Computed values

Cl3O6Pr3U (P63/m) by DFT (r2SCAN) => highest phonon frequency 709 cm-1, mean phonon frequency 261 cm-1, Debye temperature of the mean phonon frequency 501 K, widest phonon gap 90 cm-1, zero point energy 48.5 meV/atom, isochoric specific heat at 298 K 0.320 J/(g K)
C18H20CoN4O6 (P-1) by r²SCAN+rVV10 => highest phonon frequency 3544 cm-1, highest longitudinal phonon frequency at gamma 3544 cm-1, mean phonon frequency 1127 cm-1, Debye temperature of the mean phonon frequency 2161 K, widest phonon gap 1308 cm-1, zero point energy 209.5 meV/atom
ordered MgSe0.75S0.25 (R3m) by r²SCAN+rVV10 => highest phonon frequency 396 cm-1, highest longitudinal phonon frequency at gamma 396 cm-1, mean phonon frequency 207 cm-1, Debye temperature of the mean phonon frequency 397 K, widest phonon gap 35 cm-1, zero point energy 38.4 meV/atom
Cs2P2S6 (Immm) by r²SCAN+rVV10 => highest phonon frequency 688 cm-1, highest longitudinal phonon frequency at gamma 688 cm-1, mean phonon frequency 231 cm-1, Debye temperature of the mean phonon frequency 442 K, widest phonon gap 103 cm-1, zero point energy 42.9 meV/atom
CoCr3O12Y4 (P-1) by r²SCAN+U => highest phonon frequency 724 cm-1, mean phonon frequency 371 cm-1, Debye temperature of the mean phonon frequency 712 K, widest phonon gap 34 cm-1, zero point energy 69.0 meV/atom, isochoric specific heat at 298 K 0.494 J/(g K)
BO4SrY (Pnma) by DFT (r2SCAN) => highest phonon frequency 1347 cm-1, highest longitudinal phonon frequency at gamma 1347 cm-1, mean phonon frequency 431 cm-1, Debye temperature of the mean phonon frequency 827 K, widest phonon gap 259 cm-1, zero point energy 80.2 meV/atom
BaO6Rh2 (P-31m) by DFT (r2SCAN) (remark: may be too low, without LO-TO splitting) => highest phonon frequency 663 cm-1
Ba2CaIn2P4 (C2/m) by r²SCAN+rVV10 => highest phonon frequency 348 cm-1, highest longitudinal phonon frequency at gamma 348 cm-1, mean phonon frequency 163 cm-1, Debye temperature of the mean phonon frequency 313 K, widest phonon gap 0 cm-1, zero point energy 30.4 meV/atom
MgO10Pa4 (I4/m) by DFT (r2SCAN) (remark: may be too low, without LO-TO splitting) => highest phonon frequency 532 cm-1
AuMn2 (I4/mmm) by DFT (r2SCAN) => highest phonon frequency 230 cm-1, mean phonon frequency 150 cm-1, Debye temperature of the mean phonon frequency 288 K, widest phonon gap 36 cm-1, zero point energy 27.9 meV/atom, isochoric specific heat at 298 K 0.232 J/(g K)
B13N2 (C2/m) by DFT (r2SCAN) => highest phonon frequency 1302 cm-1, mean phonon frequency 727 cm-1, Debye temperature of the mean phonon frequency 1395 K, widest phonon gap 160 cm-1, zero point energy 135.3 meV/atom, isochoric specific heat at 298 K 0.941 J/(g K)
primitive-mixed CuAu Cu2S4SnZn by DFT (r2SCAN) (remark: may be too low, without LO-TO splitting) => highest phonon frequency 367 cm-1
GeO6Pd2 (C2/m) by r²SCAN+rVV10 => highest phonon frequency 664 cm-1, highest longitudinal phonon frequency at gamma 664 cm-1, mean phonon frequency 429 cm-1, Debye temperature of the mean phonon frequency 823 K, widest phonon gap 24 cm-1, zero point energy 79.8 meV/atom
Ni2O6SrTe (R3) by r²SCAN+U => highest phonon frequency 725 cm-1, highest longitudinal phonon frequency at gamma 719 cm-1, mean phonon frequency 346 cm-1, Debye temperature of the mean phonon frequency 664 K, widest phonon gap 32 cm-1, zero point energy 64.3 meV/atom
Ba4Ga4SnSe12 (P-421c) by r²SCAN+rVV10 => highest phonon frequency 286 cm-1, highest longitudinal phonon frequency at gamma 286 cm-1, mean phonon frequency 133 cm-1, Debye temperature of the mean phonon frequency 256 K, widest phonon gap 43 cm-1, zero point energy 24.8 meV/atom
LuBiO2 (R-3m) by DFT (r2SCAN) (remark: may be too low, without LO-TO splitting) => highest phonon frequency 567 cm-1
anti-K2NiF4-type Br2K4O by r²SCAN+rVV10 => highest phonon frequency 354 cm-1, highest longitudinal phonon frequency at gamma 350 cm-1, mean phonon frequency 123 cm-1, Debye temperature of the mean phonon frequency 236 K, widest phonon gap 46 cm-1, zero point energy 22.9 meV/atom
Cs2F6Zr (P-3m1) by DFT (r2SCAN) => highest phonon frequency 570 cm-1, mean phonon frequency 204 cm-1, Debye temperature of the mean phonon frequency 392 K, widest phonon gap 209 cm-1, zero point energy 38.0 meV/atom, isochoric specific heat at 298 K 0.424 J/(g K)
Mg3MnO4 (Pmmm) by r²SCAN+U => highest phonon frequency 675 cm-1, highest longitudinal phonon frequency at gamma 665 cm-1, mean phonon frequency 361 cm-1, Debye temperature of the mean phonon frequency 693 K, widest phonon gap 0 cm-1, zero point energy 67.2 meV/atom
ferroelastic O8P2Pb3 by r²SCAN+rVV10 => highest phonon frequency 1106 cm-1, highest longitudinal phonon frequency at gamma 1106 cm-1, mean phonon frequency 394 cm-1, Debye temperature of the mean phonon frequency 756 K, widest phonon gap 327 cm-1, zero point energy 73.3 meV/atom
TlPuVO6 (C2) by DFT (r2SCAN) => highest phonon frequency 944 cm-1, highest longitudinal phonon frequency at gamma 944 cm-1
MgTe (F-43m) by r²SCAN+rVV10 => highest phonon frequency 292 cm-1, highest longitudinal phonon frequency at gamma 292 cm-1, mean phonon frequency 160 cm-1, Debye temperature of the mean phonon frequency 307 K, widest phonon gap 109 cm-1, zero point energy 29.8 meV/atom; vs measured: MgTe (phase not stated): zone-centre LO phonon 292 cm⁻¹ (300 K, Raman spectroscopy)
Br4S9V4 (P4/nmm) by r²SCAN+rVV10 => highest phonon frequency 581 cm-1, mean phonon frequency 234 cm-1, Debye temperature of the mean phonon frequency 450 K, widest phonon gap 181 cm-1, zero point energy 43.6 meV/atom, isochoric specific heat at 298 K 0.459 J/(g K)
defect chalcopyrite Ga2Se4Zn (I-4) by DFT (r2SCAN) => highest phonon frequency 273 cm-1, highest longitudinal phonon frequency at gamma 273 cm-1, mean phonon frequency 160 cm-1, Debye temperature of the mean phonon frequency 306 K, widest phonon gap 0 cm-1, zero point energy 29.7 meV/atom